- CaPd3O6 (space group Cmmm): DFT (r2SCAN) mean linear thermal expansion at 300 K in the full quasi-harmonic approximation by r2SCAN 6.6 10⁻⁶/K, share of the positive part of the expansion at 300 K that modes with a negative Grüneisen parameter cancel, by r2SCAN 1 %, ratio of the lattice thermal conductivity to the linear expansion at 300 K in r2SCAN 6.31 MW/m